DFT results

Compound	Symmetry	Theory	Result	measured
rhombohedral ordered Hg0.5Zn0.5Se0.5S0.5	R3m	r2SCAN meta-GGA	mean linear thermal expansion at 300 K in the full quasi-harmonic approximation by r2SCAN 6.3 10⁻⁶/K; share of the positive part of the expansion at 300 K that modes with a negative Grüneisen parameter cancel, by r2SCAN 32 %	-
2H-CuAlO2	-	r2SCAN meta-GGA	mean linear thermal expansion at 300 K in the full quasi-harmonic approximation by r2SCAN 6.6 10⁻⁶/K; share of the positive part of the expansion at 300 K that modes with a negative Grüneisen parameter cancel, by r2SCAN 0.00 %; ratio of the lattice thermal conductivity to the linear expansion at 300 K in r2SCAN 9.85 MW/m	CuAlO2 (delafossite, R-3m): linear thermal expansion coefficient = 4.1 10⁻⁶/K (along c)